DFT results

At the vdW-DF2 level, S2V (R-3m) shows a magnetic moment per formula unit of 0.90 μB.
At the r2SCAN+rVV10 level, AsIn2Sb (P-4m2) shows a magnetic moment per formula unit of 0.00 μB.
At the r2SCAN+rVV10 level, C2N4Zr (Aea2) shows a magnetic moment per formula unit of 0.00 μB.
At the DFT-r2SCAN level, TiTaNi6 (P-6m2) shows a magnetic moment per formula unit of 0.00 μB.
According to DFT-r2SCAN, Mn6NbW (Cm) (remark: the magnetic order is undecided) has a magnetic moment per formula unit of 0.57 μB.
At the DFT-r2SCAN level, La8Mg2Y (C2/m) shows a magnetic moment per formula unit of 0.00 μB.
According to DFT-r2SCAN, Nb2PdSn2 (C2/m) has a magnetic moment per formula unit of 0.00 μB.
At the HISS level, O2SnV (R-3m) (remark: other calculations of this phase find no net moment) shows a magnetic moment per formula unit of 1.98 μB.
According to DFT (LDA), Co9GaSc2 (P4/mmm) (remark: another spin order may be lower) has a magnetic moment per formula unit of 10.35 μB.
At the DFT-HSE06 level, ZrTeSe (P21/m) shows a magnetic moment per formula unit of 0.00 μB.
According to DFT-r2SCAN, MgScZr (I4/mmm) has a magnetic moment per formula unit of 0.00 μB.
According to DFT-r2SCAN, Cu2Mg3 (P42/mnm) has a magnetic moment per formula unit of 0.00 μB.